r²SCAN+U predicts that NiAsO4 (I41md) (at 300 K) has a median speed (heat carriers along the best direction) of 4.0 km/s and a median lifetime (heat carriers along the best direction) of 7.7 ps.

r²SCAN predicts that TmBi2O4Cl (P4/mmm, #123) (absolute temperature 300 K) has a median speed (heat carriers along the worst direction) of 1.3 km/s and a median lifetime (heat carriers along the worst direction) of 24 ps.

r²SCAN gives KFe2S3 (Cmcm) (at 300 K) a median speed (heat carriers along the best direction) of 2.3 km/s and a median lifetime (heat carriers along the best direction) of 1.9 ps.

r²SCAN+U gives MnPdAsO6 (C2/c, #15) (absolute temperature 300 K) a median speed (heat carriers along the best direction) of 3.2 km/s and a median lifetime (heat carriers along the best direction) of 8.8 ps.